{"compound": "Cu₃Ni₂Y₂", "space_group": "C2/m, No. 12", "method": "PBEsol+DMFT", "γ [mJ/(mol K²)]": 10.269}